SrTeSe2 in P4mm was studied in PET-OMat-S (machine-learned potential), where its elastic stiffness coefficient c<sub>44</sub> equals 3.55 GPa and its polycrystalline Poisson's ratio ν (Hill average) equals 0.376.

Within DFT-r2SCAN, the point defect Pb<sub>Si</sub> in tetragonal Ir<sub>3</sub>Si in I4/mcm (sublattice concentration 1/8) is found to have an a of 5.262 Å, a c-axis length of 8.128 Å, a mean distance between the dopant and its 8 nearest neighbours of 2.689 Å and a relative change in mean atomic volume of 2.570 %.

Within DFT-r2SCAN, orthorhombic LaRhGa<sub>3</sub> in Cmcm is found to have a Ga 4s electron count per atom (filled states) of 1.1, an E<sub>F</sub>-referenced center of mass of the occupied Ga 4s partial DOS of -6.40 eV, a Ga 4p electron count per atom (filled states) of 2.0 and an E<sub>F</sub>-referenced center of mass of the occupied Ga 4p partial DOS of -3.04 eV.

tetragonal In<sub>3</sub>Ga<sub>2</sub>Sb<sub>5</sub> in I-4m2 ([110]–[001] shear strain: +1.5%) was studied in SevenNet-l3i5 (machine-learned potential), where its strain energy E<sub>s</sub> equals 0.399 meV per atom and its shear stress τ equals 0.252 GPa.